r²SCAN+U run on Ba5Y8Mn4O21 [I4/m] finished: rms displacement at 298 K (Ba, c) = 0.085 Å, rms displacement at 298 K (Ba, perpendicular to c) = 0.088 Å, rms displacement at 298 K (Y, c) = 0.064 Å, rms displacement at 298 K (Y, perpendicular to c) = 0.065 Å, rms displacement at 298 K (Mn, c) = 0.070 Å, rms displacement at 298 K (Mn, perpendicular to c) = 0.073 Å
r²SCAN+rVV10 run on Cu₂HgGeTeSe₃ [Cm, #8], (1 1 1̄) facet, outermost layer Hg, subsurface Se and, on the other side, outermost layer Se, subsurface Cu and Se finished: mean surface energy = 0.58 J/m², mean tensile surface stress averaged over directions = 0.8 N/m
r²SCAN+rVV10 with HSE06 band edges run on C18H6F6N2O4 [P21/c], S on F's site, site 4e at 0.33 0.02 0.72 (remark: further charges may be stable) finished: unpaired electrons (charge 0) = 1, unpaired electrons (charge -1) = 0.00
DFT-r2SCAN run on CrB [Pnma] finished: mean Bader charge (Cr) = 0.86 e, mean Bader charge (B) = -0.86 e
DFT-r2SCAN run on CsNaZn₂P₂ [P3̄m1, #164] finished: volume = 23.9 Å³/atom
DFT-r2SCAN run on La₂PdCu₂ [C2/m, #12] finished: shear modulus = 17.4 GPa, Young's modulus = 47.8 GPa, Poisson ratio = 0.37, density = 7.33 g/cm³, hydrostatic bulk modulus = 60.7 GPa, universal anisotropy index = 0.22
DFT-r2SCAN run on ZrNbRh6 [P63/mmc] finished: reflectance (450 nm) = 62 %, reflectance (550 nm) = 59 %, reflectance (633 nm) = 57 %, reflectance (650 nm) = 55 %
r²SCAN+SOC run on LuAgSn [P6₃mc, #186], (101̄0) facet, t_film = 8.0 Å (remark: doubtful: it includes the strain energy of another functional's geometry) finished: surface energy = 1.34 J/m2
DFT-PBEsol run on Fr₂MnI₂Cl₄ [I4/mmm, #139] finished: energy of formation = -1.35 eV/atom
DFT-HSE06 run on Pd₃P₂S₈ [P3̄m1, #164], interstitial H (Hᵢ) finished: transition level above valence band (+1/0) = 1.94 eV, transition level below conduction band (+1/0) = 0.66 eV, transition level above valence band (0/-1) = 2.02 eV, transition level below conduction band (0/-1) = 0.57 eV
r²SCAN+rVV10 with dielectric-dependent hybrid r²SCAN band edges run on I4̄2d MgSiAs₂(110) on an I4̄2d AgGaSe₂(110) substrate, fit 2 (remark: this method missed its lab check) finished: valence offset (film less substrate) = 0.22 eV, conduction offset (film less substrate) = 0.59 eV
r²SCAN+SOC run on In2GaAlTe4 [C2], electrons (remark: The undoped crystal's own electrons and holes change the coefficient by 10 μV/K or more up to 10¹⁹ per cm³ at 600 K and up to 10¹⁹ at 900 K, and the second set's often at heavier doping and lower temperature too. Those values hang on the gap, and on giving electrons and holes the same relaxation time. r2SCAN usually makes a gap too narrow. HSE06 gives these bands a gap of 0.70 eV) finished: Seebeck coefficient at 900 K (doping 1e+18 per cm³) = -185 μV/K, Seebeck coefficient at 900 K (doping 1e+19 per cm³) = -273 μV/K, Seebeck coefficient at 900 K (doping 1e+20 per cm³) = -302 μV/K, Seebeck coefficient at 900 K (doping 1e+21 per cm³) = -115 μV/K
DFT-r2SCAN run on L12 YPd₃ [Pm3̄m, #221] finished: states at the Fermi level per eV per atom of its element (Y 4d) = 0.35, states at the Fermi level per eV per atom of its element (Pd 4d) = 0.13
MVS run on Sc₃CoAg₂ [Cmmm, #65] finished: density of states within about 0.4 eV of the Fermi level = 0.726 states/eV per atom
DFT-r2SCAN run on delafossite CuGaO₂ [R3̄m, #166], temperature: 600 K finished: median free path (heat carriers) = 30 nm, median speed (heat carriers) = 3.5 km/s, median lifetime (heat carriers) = 6.9 ps
DFT-r2SCAN run on ZrRuAl [Pnma, #62] finished: states at the Fermi level = 0.56 per eV per atom